Crystal & Symmetry & Theory & ħω_p [eV] & Root-mean-square Fermi velocity [×10⁵ m/s] & Bulk resistivity × electron mean free path [×10⁻¹⁶ Ω m²] & Lowest Drude plasma frequency [eV] & max. plasma freq. [eV] & Product of resistivity and electron mean free path along the most favourable axis [×10⁻¹⁶ Ω m²] \\
\hline
Sr4GaSb4 & P42/nmc & r2SCAN+rVV10 & 1.84 & 3.04 & 48.4 & 1.80 & 1.87 & 47.1 \\
YbCmS$_{3}$ & Cmcm & DFT-r2SCAN & 0.90 & 1.24 & 118 & 0.66 & 1.07 & 85.3 \\
Ba3Ru2IrO9 & R-3m & DFT-r2SCAN & 0.91 & 1.50 & 96.3 & 0.13 & 1.11 & 64.7 \\
Ni$_{4}$Ca$_{2}$As$_{3}$P & P-4m2 & DFT-r2SCAN & 3.80 & 3.71 & 14.7 & 3.14 & 4.09 & 12.8 \\